When Mn3F8·12H2O [P-1] is calculated with r²SCAN+U+rVV10, the elastic constant (C11) is 40.6 GPa, the elastic constant (C12) is 17.9 GPa, the elastic constant (C13) is 28.3 GPa, the elastic constant (C22) is 40.5 GPa, the elastic constant (C23) is 29.7 GPa and the elastic constant (C33) is 57.7 GPa.
When Al3Cu2NiTiHf2 [Amm2, #38] is calculated with DFT-r2SCAN, the elastic constant (C44) is 74.1 GPa, the elastic constant (C55) is 114 GPa and the elastic constant (C66) is 125 GPa.
When Sn2Sc [I4_1/amd, #141] is calculated with DFT-r2SCAN, the states at the Fermi level per eV per atom of its element (Sc 3d) is 0.70, the states at the Fermi level per eV per atom of its element (Sn 5s) is 0.053 and the states at the Fermi level per eV per atom of its element (Sn 5p) is 0.28.
We ran DFT-r2SCAN on a neutral tantalum-site vacancy (V_Ta) in Ta3Zr2Ge4 [P2_1/c, #14] and found that its change of the net moment by a vacancy is 0.00 μB.
We ran r²SCAN+rVV10 on Sb(0001) on top of C(001) (diamond type) (remark: this method failed its lab check) and found that its work of separation is 1.45 J/m², its work of adhesion (at most twice the metal's surface energy) is 0.60 J/m² and its contact angle is 0 degrees. When Sb on C (graphite) is measured, the work of adhesion is 0.08 J/m² (liquid metal, contact angle).
We ran DFT-HSE06 on iron substituting for tantalum (Fe_Ta) in a-Ta2O5 (remark: this method missed its lab check; a learned potential made the glass) and found that its standard deviation over sites of the vertical level above valence band (charge 0 to -1) is 0.75 eV, its standard deviation over sites of the vertical level above valence band (charge -1 to -2) is 0.44 eV, its standard deviation over sites of the vertical level above valence band (charge -2 to -1) is 0.20 eV and its standard deviation over sites of the vertical level above valence band (charge -3 to -2) is 0.46 eV.
When Fm-3m TiN(100) on I4/mmm WSi2(001) is calculated with r²SCAN+rVV10, the work of separation is 1.62 J/m², the shortest distance across is 1.83 Å and the contact potential is -1.80 eV.
When holes in Ca2W3O8 [Cm] is calculated with r²SCAN+U+SOC, the Seebeck coefficient at 300 K (doping 1e+18 per cm³) is 709 μV/K, the Seebeck coefficient at 300 K (doping 1e+19 per cm³) is 511 μV/K, the Seebeck coefficient at 300 K (doping 1e+20 per cm³) is 313 μV/K and the Seebeck coefficient at 300 K (doping 1e+21 per cm³) is 118 μV/K.
We ran r²SCAN shifted to the HSE06 gap on RhAg3F6 [P2_1/c, #14] and found that its refractive index at long wavelengths is 1.82, its electronic permittivity is 3.31, its refractive index at 589 nm is 1.87, its birefringence at long wavelengths is 0.030, its birefringence at 589 nm is 0.039 and its Abbe number is 23.
We ran r²SCAN+SOC on orthorhombic inverse perovskite Ca3GeO [Pnma, #62] (remark: The undoped crystal's own electrons and holes change the coefficient by 10 μV/K or more up to 10¹⁸ per cm³ at 600 K and up to 10¹⁹ at 900 K, and the second set's often at heavier doping and lower temperature too. Those values hang on the gap, and on giving electrons and holes the same relaxation time. r2SCAN usually makes a gap too narrow. HSE06 gives these bands a gap of 0.65 eV) and found that its undoped conductivity over relaxation time (600 K) is 0.094 ×10¹⁸ per Ω m s and its undoped conductivity over relaxation time (900 K) is 0.62 ×10¹⁸ per Ω m s.
We ran DFT-r2SCAN on Co5Fe2Si [P4/mmm, #123] and found that its net magnetic moment is 1.80 μB/atom.
When In0.6875Ga0.3125As/InAs0.25P0.75 on InP(001) is calculated with HSE06+SOC, the electron barrier from the first layer into the second is 0.294 eV, the hole barrier from the first layer into the second is 0.323 eV, the calculated first layer's gap is 0.477 eV and the calculated second layer's gap is 1.094 eV.
When Ca3AlAs3 [Pnma] is calculated with r²SCAN shifted to the HSE06 gap, the calculated onset above band gap is 0.53 eV, the onset of direct absorption at 10 per μm is 2.68 eV, the direct absorption at 589 nm is 1.8 per μm and the efficiency of an ideal solar cell 0.5 μm thick by direct absorption is 18.2 %.
When SnRh3Ba3 [Cmcm, #63] is calculated with DFT-r2SCAN, the calculated band gap is 0.00 eV.
When Sr3Fe2Se6O18 [R-3c, #167] is calculated with r²SCAN+U and HSE06, the static dielectric constant is 8.7.
We ran DFT-r2SCAN on the (0001) facet of Pt2PdSc4 [R-3m, #166] (Sc termination above Pt) and found that its tensile surface stress averaged over directions is 1.9 N/m.
When AlGaIrNi [P4mm, #99] is calculated with DFT-r2SCAN, the mean interband ε2 from 800 to 2500 nm is 30.
When SnLi2F6 [P-31m, #162] is calculated with revTPSS, the formation energy is -2.76 eV/atom.
When Cu2CeLa3O8 [Amm2, #38] (P = 2 GPa) is calculated with DFT-HSE06, the net magnetic moment is 0.01 μB/atom.
When PuAcYO6 [P-31c, #163] is calculated with r²SCAN+U, the sizes of spin moments (with spin-orbit coupling, Pu) is 1.97 μB and the net spin moment (with spin-orbit coupling) is 1.92 μB per formula unit.
When CdPb4S3Se2 [I4/mmm, #139] (-1.2% axial strain in the [001] direction) is calculated with DFT-HSE06, the mean transverse strain is 0.112 %.
When C12H9ClMnN8 [P-1] is calculated with r²SCAN+rVV10, the elastic constant (C44) is 6.4 GPa, the elastic constant (C55) is 4.4 GPa, the elastic constant (C66) is 6.0 GPa, the elastic constant (C14) is 1.2 GPa, the elastic constant (C15) is -0.1 GPa and the elastic constant (C16) is -1.8 GPa.
When GaFeMgO4 [Imma, #74] is calculated with r²SCAN+U, the distance to the next valence band of its spin is 0.25 eV.
When Pt3O4 [Pm-3n, #223] (-0.5% axial strain in the [001] direction) is calculated with SG4, the volume is 12.4 Å³/atom.
When electrons in the conduction band of AuRbBr4 [P2_1/c, #14] is calculated with HSE06+SOC, the highest power factor over relaxation time (300 K) is 12 ×10¹⁰ W/(m K² s), the highest power factor over relaxation time (600 K) is 12 ×10¹⁰ W/(m K² s) and the highest power factor over relaxation time (900 K) is 11 ×10¹⁰ W/(m K² s).
We ran DFT-r2SCAN on CdZnSc4O8 [F-43m] and found that its lowest optical phonon at the zone centre (negative if imaginary) is 124.3 cm⁻¹, its mean lattice thermal conductivity at 300 K is 9.498 W/(m K) and its mean lattice thermal conductivity at 300 K with a single isotope of each element is 9.606 W/(m K).
We ran v2-sregTM on Cu3Pt2 [P4_2/m, #84] and found that its density of states within about 0.4 eV of the Fermi level is 0.626 states/eV per atom.
We ran DFT-r2SCAN on SrLiCl3 [Pnma, #62] and found that its density is 2.94 g/cm³ and its cohesive energy is 3.99 eV/atom.
We ran r²SCAN+rVV10 on MgAg2SiTe4 [I-42m, #121] and found that its bulk modulus is 46 GPa.
We ran HSE03 on phosphorus substituting for selenium (P_Se) (site 2 of 5) in Hf5S3Se5Te2 [P3m1, #156] (1 out of 15) and found that its density of states within about 0.4 eV of the Fermi level is 0.090 states/eV per atom.
We ran r²SCAN and r²SCAN+rVV10 on ZnBa2Sb2 [Ibam, #72] and found that its electronic permittivity is 10.2, its ionic permittivity is 8.46, its refractive index is 3.19, its birefringence is 0.359, its reflectance below the gap is 0.273 and its electronic polarisability is 31.9 Å³ per formula unit.
We ran r²SCAN shifted to the HSE06 gap on Nb4Mg2K2O13 [C2/m, #12] and found that its refractive index at 589 nm (at 7° from a) is 1.93, its refractive index at 589 nm (along b) is 1.99 and its refractive index at 589 nm (nearly perpendicular to the ab plane) is 2.07.